Task: estimate the MACE-MPA-0 (machine-learned potential) result for Mg₂LaSc₃Zr₂O₂ (Fmmm, no. 69).
Answer: volume of the conventional unit cell 789.9 Å³ and number of formula units Z 4

Task: estimate the DFT-r2SCAN result for WBe₁₂ (I4/mmm, no. 139).
Answer: unit cell volume (26 atoms) 217.1 Å³

Q: What does r²SCAN+U give for K₁₅NaNi₈O₁₆ (P4/mmm, no. 123)?
A: The unit cell volume is 1546 Å³ and the number of formula units Z is 2.

Task: estimate the PET-MAD-S 1.6 (machine-learned potential) result for IrSbS (Pmn21).
Answer: unit-cell volume (Z = 2) 117.0 Å³

Task: estimate the DFT-PBE result for Bi₂AlFeO₆ (R3, no. 146).
Answer: cell volume V (hexagonal axes) 368.1 Å³ and number of formula units Z 3

Task: estimate the DFT-r2SCAN result for Sc₃Ni₇Si₅ (Fmm2, no. 42).
Answer: unit cell volume (Z = 4) 814.8 Å³ and volume per atom 13.58 Å³

Q: What does PBE+D3 give for MgZnBiI (P3m1, no. 156)?
A: The unit-cell volume is 143.2 Å³ and the number of formula units Z is 1.

Q: What does PET-OMAD-S (machine-learned potential) give for SrAgTeCl (P4/nmm)?
A: The volume of the conventional unit cell is 204.4 Å³ and the number of atoms in the cell is 8.